Simulation summary

At the r²SCAN level, BaSrNH [Cm] shows a cell volume (24 atoms) of 510.2 Å³.